r2SCAN predicts that MgFeRh4Zn2 in P4/mmm has a field gradient Vzz (Rh) of -2.11 ×10²¹ V/m² and a field gradient's asymmetry (Rh) of 0.66.
r2SCAN gives AuSc5Se4 in I4/m a field gradient Vzz (Se) of -2.13 ×10²¹ V/m² and a field gradient's asymmetry (Se) of 0.38.